Calculated properties

| Compound | Method | Remark | Result |
|---|---|---|---|
| perovskite LaLuO₃(100)/cubic GaAs(110) interface | r2SCAN+rVV10 | - | interfacial work of separation 1.41 J m-2; closest atomic contact across the interface 1.89 Å; interfacial dipole shift -1.16 eV |
| tetragonal Zr₃GeO₈(001)/hexagonal CdS(112̄0) interface | r2SCAN+rVV10 | - | interfacial work of separation 0.57 J m-2; closest atomic contact across the interface 2.32 Å |
| Ta(110)/Ti₂N(111) (anti-rutile type) | r2SCAN+rVV10 | - | interfacial work of separation 4.06 J m-2; work of adhesion (capped at twice the metal surface energy) 4.06 J m-2; contact angle θ 65 deg; interface distance d_int 1.16 Å |
| rhombohedral ScBO₃(101̄4)/rhombohedral BaGeF₆(011̄2) interface | r2SCAN+rVV10 | - | interfacial work of separation 0.883 J m-2; closest atomic contact across the interface 2.18 Å; interfacial dipole shift 0.512 eV |
| P-3m1 MgAl2C2(0001) on R-3m Bi2Te3(0001) | r2SCAN+rVV10 | - | interfacial work of separation 0.43 J m-2; closest atomic contact across the interface 3.00 Å |
| monoclinic SrNb₂O₆(101)/monoclinic Te₂O₅(001) interface | r2SCAN+rVV10 | - | interfacial work of separation 0.99 J m-2; closest atomic contact across the interface 1.91 Å; interfacial dipole shift 0.04 eV |
| Ta(110)/Ta₂O₅(111) (B-type pentoxide type) | r2SCAN+rVV10 | this method failed a lab check: a work of adhesion's change between two substrates | interfacial work of separation 2.34 J m-2; work of adhesion (capped at twice the metal surface energy) 2.34 J m-2; contact angle θ 101 deg |
| TiN(001) on Li-ended LiAlO2(101) (γ-LiAlO2 structure) | r2SCAN+rVV10 | this method failed a lab check: a work of adhesion's change between two substrates | interfacial work of separation 1.08 J m-2; work of adhesion (capped at twice the metal surface energy) 1.08 J m-2; contact angle θ 113 deg |
| bcc Cs(110)/orthorhombic Sc₂Se₃(111) interface | r2SCAN+rVV10 | this method failed a lab check: work of separation | interfacial work of separation 0.89 J m-2 |
| zinc-blende ZnTe(100)/tetragonal NaMgAs(001) interface | r2SCAN+rVV10 | - | interfacial work of separation 0.67 J m-2; closest atomic contact across the interface 2.46 Å; interfacial dipole shift 2.07 eV |
| Pnma BaI2(001) on P6322 BaAl2O4(0001) | r2SCAN+rVV10 | - | interfacial work of separation 0.992 J m-2; closest atomic contact across the interface 2.62 Å; interfacial dipole shift 0.498 eV |
| orthorhombic Sr₂Si(100)/monoclinic ZnSiO₃(100) interface | r2SCAN+rVV10 | - | interfacial work of separation 2.69 J m-2; closest atomic contact across the interface 2.35 Å |
| cubic MgAg(100)/monoclinic PbTi₃O₇(001) interface | r2SCAN+rVV10 | this method failed a lab check: work of separation | interfacial work of separation 1.67 J m-2 |
| hexagonal La(0001)/hexagonal MoS₂(0001) interface | r2SCAN+rVV10 | this method failed a lab check: work of separation | interfacial work of separation 1.44 J m-2 |
| tetragonal AlInP₂(001) [zincblende (100)]/cubic SrTiO₃(100) interface, lattice match 3 | r2SCAN+rVV10 | - | interfacial work of separation 1.21 J m-2; closest atomic contact across the interface 2.12 Å; interfacial dipole shift -0.216 eV |
| Ga(010) on C-ended WC(0001) (tungsten carbide structure) | r2SCAN+rVV10 | - | interfacial work of separation 3.60 J m-2; interface distance d_int 1.20 Å |
| P42/mnm RuIn3(101) on Pm-3m RbAu(110) | r2SCAN+rVV10 | - | interfacial work of separation 1.19 J m-2; closest atomic contact across the interface 2.70 Å; interfacial dipole shift 1.98 eV |
| cubic ZrRu(100)/cubic HfB₁₂(100) interface | r2SCAN+rVV10 | - | interfacial work of separation 4.74 J m-2; closest atomic contact across the interface 2.05 Å; work function of the film minus that of the substrate -0.500 eV |
| Im-3m W(110) on Fd-3m TiW(110) [bcc (110)], fit 4 | r2SCAN+rVV10 | - | interfacial work of separation 6.18 J m-2; closest atomic contact across the interface 2.68 Å; work function of the film minus that of the substrate 0.347 eV |
| tetragonal CdZnTe₂(112) [zincblende (110)]/rhombohedral KSmS₂(101̄4) interface | r2SCAN+rVV10 | - | interfacial work of separation 0.407 J m-2; closest atomic contact across the interface 2.60 Å; interfacial dipole shift 0.996 eV |
| scheelite CaWO₄(101)/trigonal Sm₂O₂S(0001) interface | r2SCAN+rVV10 | - | interfacial work of separation 0.81 J m-2; closest atomic contact across the interface 2.26 Å; interfacial dipole shift -0.82 eV |
| fcc Au(111)/orthorhombic MgB₄(100) interface | r2SCAN+rVV10 | this method failed a lab check: work of separation | interfacial work of separation 1.63 J m-2 |
| P2/c ZnWO4(111) on F-43m InSb(110) | r2SCAN+rVV10 | - | interfacial work of separation 0.410 J m-2; closest atomic contact across the interface 2.16 Å; interfacial dipole shift 0.971 eV |
| tetragonal CoPt(101)/α-Mg₃Sb₂(0001) interface | r2SCAN+rVV10 | this method failed a lab check: work of separation | interfacial work of separation 1.87 J m-2 |
| Fm-3m NaF(100) on I4/mmm Ca4Bi2O(001) | r2SCAN+rVV10 | - | interfacial work of separation 0.559 J m-2; closest atomic contact across the interface 2.36 Å; interfacial dipole shift -1.34 eV |
| cubic SrHg(100)/cubic HfN(100) interface | r2SCAN+rVV10 | - | interfacial work of separation 1.42 J m-2; closest atomic contact across the interface 2.81 Å; work function of the film minus that of the substrate 1.75 eV |
| cubic AlP(110)/rhombohedral Ga₂O₃(011̄2) interface | r2SCAN+rVV10 | - | interfacial work of separation 1.28 J m-2; closest atomic contact across the interface 1.71 Å; interfacial dipole shift 0.850 eV |
| rhombohedral NaTmS₂(101̄4)/tetragonal AlInP₂(100) [zincblende (110)] interface | r2SCAN+rVV10 | - | interfacial work of separation 0.700 J m-2; closest atomic contact across the interface 2.38 Å; interfacial dipole shift -1.52 eV |
| tetragonal BaCu₂O₂(001)/orthorhombic Sb₂S₃(100) interface | r2SCAN+rVV10 | - | interfacial work of separation 0.714 J m-2; closest atomic contact across the interface 2.06 Å |
| tetragonal ZrO₂(100)/cubic Lu₂O₃(110) interface | r2SCAN+rVV10 | - | interfacial work of separation 3.37 J m-2; closest atomic contact across the interface 2.09 Å; interfacial dipole shift 0.563 eV |
| β-PbF₂(110)/cubic PbSe(110) interface | r2SCAN+rVV10 | - | interfacial work of separation 0.60 J m-2; closest atomic contact across the interface 2.63 Å; interfacial dipole shift -0.51 eV |
| Ni(001)/LiNbO₃(112̄0) (lithium niobate type) | r2SCAN+rVV10 | this method failed a lab check: a work of adhesion's change between two substrates | interfacial work of separation 1.71 J m-2; work of adhesion (capped at twice the metal surface energy) 1.71 J m-2; contact angle θ 114 deg |